{"compound": "Zr4PdP", "space_group": "P4/mcc, tetragonal", "method": "anisotropic Eliashberg theory in PBEsol", "superconducting temperature by anisotropic Eliashberg theory [K]": 1.4}
{"compound": "ZrBH", "space_group": "R-3m, rhombohedral", "method": "anisotropic Eliashberg theory in PBEsol", "superconducting temperature by anisotropic Eliashberg theory [K]": 0.0}
{"compound": "SrRh6As4", "space_group": "P-6m2", "method": "anisotropic Eliashberg theory in PBEsol", "superconducting temperature by anisotropic Eliashberg theory [K]": 0.4}
{"compound": "La4Ac", "space_group": "R-3m, rhombohedral", "method": "anisotropic Eliashberg theory in PBEsol", "superconducting temperature by anisotropic Eliashberg theory [K]": 12.5}
{"compound": "LiMg2Zr", "space_group": "P4/mmm", "method": "anisotropic Eliashberg theory in PBEsol", "superconducting temperature by anisotropic Eliashberg theory [K]": 2.9}
{"compound": "AlB2-type LuB2", "method": "anisotropic Eliashberg theory in PBEsol", "superconducting temperature by anisotropic Eliashberg theory [K]": 0.3}
{"compound": "C15 RbBi2", "method": "anisotropic Eliashberg theory in PBEsol", "superconducting temperature by anisotropic Eliashberg theory [K]": 3.5, "observed": "superconducting temperature = 4.25 K"}
{"compound": "Pd2CuH2", "space_group": "I4/mmm, tetragonal", "method": "anisotropic Eliashberg theory in PBEsol", "superconducting temperature by anisotropic Eliashberg theory [K]": 1.3}
{"compound": "TaV2Os", "space_group": "F-43m", "method": "anisotropic Eliashberg theory in PBEsol", "superconducting temperature by anisotropic Eliashberg theory [K]": 0.0}
{"compound": "RhPb", "space_group": "P63/mmc", "method": "anisotropic Eliashberg theory in PBEsol", "superconducting temperature by anisotropic Eliashberg theory [K]": 0.0}
{"compound": "NbWB2", "space_group": "Amm2", "method": "anisotropic Eliashberg theory in PBEsol", "superconducting temperature by anisotropic Eliashberg theory [K]": 2.7}
{"compound": "LaBeSi", "space_group": "P63/mmc, hexagonal", "method": "anisotropic Eliashberg theory in PBEsol", "superconducting temperature by anisotropic Eliashberg theory [K]": 4.5}
{"compound": "Li5InB4", "space_group": "P2/m", "method": "anisotropic Eliashberg theory in PBEsol", "superconducting temperature by anisotropic Eliashberg theory [K]": 23.4}
{"compound": "hexagonal ZrP", "space_group": "P63/mmc, hexagonal", "method": "anisotropic Eliashberg theory in PBEsol", "superconducting temperature by anisotropic Eliashberg theory [K]": 0.0}
{"compound": "Re2AlSi2", "space_group": "I4/mmm", "method": "anisotropic Eliashberg theory in PBEsol", "superconducting temperature by anisotropic Eliashberg theory [K]": 1.1}
{"compound": "L12 YAl3", "method": "anisotropic Eliashberg theory in PBEsol", "superconducting temperature by anisotropic Eliashberg theory [K]": 0.0}
{"compound": "Zr2Rh", "space_group": "I4/mcm, tetragonal", "method": "anisotropic Eliashberg theory in PBEsol", "superconducting temperature by anisotropic Eliashberg theory [K]": 14.9, "observed": "superconducting temperature = 11.1 K (C16)"}
{"compound": "MgIr2", "space_group": "P63/mmc, hexagonal", "method": "anisotropic Eliashberg theory in PBEsol", "superconducting temperature by anisotropic Eliashberg theory [K]": 1.9}
{"compound": "LiRuAs", "space_group": "P4/nmm", "method": "anisotropic Eliashberg theory in PBEsol", "superconducting temperature by anisotropic Eliashberg theory [K]": 0.0}
{"compound": "In5Sb", "space_group": "C2/m", "method": "anisotropic Eliashberg theory in PBEsol", "superconducting temperature by anisotropic Eliashberg theory [K]": 3.6}
{"compound": "Lu3ScPb2Te2", "space_group": "P3m1", "method": "anisotropic Eliashberg theory in PBEsol", "superconducting temperature by anisotropic Eliashberg theory [K]": 0.0}
{"compound": "In2Te", "space_group": "P-3m1, trigonal", "method": "anisotropic Eliashberg theory in PBEsol", "superconducting temperature by anisotropic Eliashberg theory [K]": 1.1}
{"compound": "HfTiTc", "space_group": "I4mm, tetragonal", "method": "anisotropic Eliashberg theory in PBEsol", "superconducting temperature by anisotropic Eliashberg theory [K]": 10.7}
{"compound": "LuCuSb2", "space_group": "P4/nmm, tetragonal", "method": "anisotropic Eliashberg theory in PBEsol", "superconducting temperature by anisotropic Eliashberg theory [K]": 0.2}
{"compound": "NaMgPdH6", "space_group": "F-43m, cubic", "method": "anisotropic Eliashberg theory in PBEsol", "superconducting temperature by anisotropic Eliashberg theory [K]": 81.7}
{"compound": "ScHfRu2", "space_group": "Fm-3m, cubic", "method": "anisotropic Eliashberg theory in PBEsol", "superconducting temperature by anisotropic Eliashberg theory [K]": 0.0}
{"compound": "Ni3Sn-type Ti3In", "method": "anisotropic Eliashberg theory in PBEsol", "superconducting temperature by anisotropic Eliashberg theory [K]": 0.0}
{"compound": "BaMg2", "space_group": "Fd-3m, cubic", "method": "anisotropic Eliashberg theory in PBEsol", "superconducting temperature by anisotropic Eliashberg theory [K]": 4.6}
{"compound": "rhombohedral MoB2", "method": "anisotropic Eliashberg theory in PBEsol", "superconducting temperature by anisotropic Eliashberg theory [K]": 0.5}
{"compound": "RaAg2", "space_group": "P6/mmm, hexagonal", "method": "anisotropic Eliashberg theory in PBEsol", "superconducting temperature by anisotropic Eliashberg theory [K]": 0.0}
{"compound": "Hf2BTe MAX phase", "method": "anisotropic Eliashberg theory in PBEsol", "superconducting temperature by anisotropic Eliashberg theory [K]": 0.9}
{"compound": "RaSr", "space_group": "Pm-3m, cubic", "method": "anisotropic Eliashberg theory in PBEsol", "superconducting temperature by anisotropic Eliashberg theory [K]": 0.0}